Simulation summary

1. SnGe2O6 (C2): PBE static relative permittivity 6.9
2. Li3Ca4Mg5 (P-6m2): r²SCAN crystallographic density Dx 1.48 g/cc, energy relative to competing phases -1 meV per atom, cohesive energy per atom 1.90 eV per atom, density of states at the Fermi level 0.67 per eV per atom
3. LiLaEuCd (F-43m): r²SCAN G 16.5 GPa, Young's modulus E 42 GPa
4. 2H-LiNbS2: HSE06 theoretical direct band gap 1.99 eV
5. CaWO4 (calcium tungstate) (I4_1/amd): PBEsol crystallographic density Dx 5.319 g/cc, mean nearest-neighbor separation 1.880 Å, cell parameter a 7.366 Å, lattice parameter c 6.627 Å, ⟨d⟩ from the W site to its 4 NNs 1.788 Å [lab value: CaWO4 (scheelite, I41/a): density 6.06 g/cm³ (298 K)]
6. CdHgTe2 (P-4m2): SCAN (remark: doubtful: it includes the strain energy of another functional's geometry) formation energy referenced to the F-43m phases of CdTe and HgTe 6.758 meV per atom
7. SiGe (Pmma), (001) plane strained biaxially by -1.5%: PBEsol compression modulus 88 GPa
8. K4HfTe3Cl2 (Cmcm): r2SCAN+rVV10 net magnetization 0.00 μB/atom